Within r2SCAN, ordered ScPt2In0.5Al0.5 in P-3m1 is found to have an unscreened Drude plasma energy of 4.56 eV, a lowest of the three principal unscreened plasma energies of 3.75 eV, an energy of the lowest plasmon mode of 12.31 eV, a total solar absorptance of an opaque surface of 44 %, a luminous transmittance T_lum for a 10 nm thin film of 34 % and a width of the hyperbolic region of 0.00 eV.

Br3La6PSi2 in C2/m was studied in r2SCAN+rVV10, where its unscreened Drude plasma energy equals 3.39 eV, its lowest of the three principal unscreened plasma energies equals 2.43 eV, its energy of the lowest plasmon mode equals 10.34 eV, its total solar absorptance of an opaque surface equals 60 %, its luminous transmittance T_lum for a 10 nm thin film equals 59 % and its width of the hyperbolic region equals 0.21 eV.

Within r2SCAN, BaGeSnZn2 in I4mm is found to have an unscreened Drude plasma energy of 3.44 eV, a lowest of the three principal unscreened plasma energies of 2.66 eV, an energy of the lowest plasmon mode of 12.12 eV, a total solar absorptance of an opaque surface of 45 %, a luminous transmittance T_lum for a 10 nm thin film of 19 % and a width of the hyperbolic region of 0.00 eV.

Ag2Ga3 in P-3m1 was studied in r2SCAN, where its unscreened Drude plasma energy equals 7.99 eV, its lowest of the three principal unscreened plasma energies equals 7.78 eV, its energy of the lowest plasmon mode equals 12.86 eV, its plasmonic quality factor −ε_1/ε_2 at 633 nm equals 1.0, its total solar absorptance of an opaque surface equals 19 % and its luminous transmittance T_lum for a 10 nm thin film equals 19 %.